Calculated properties

| Compound | Space group | Theory | Result |
|---|---|---|---|
| MnGa5 | I4/mcm | r2SCAN | density 6.62 g cm⁻³ |
| MgZnTeSe | P3m1 | HSE06 | magnetic moment 0.00 μ_B/atom |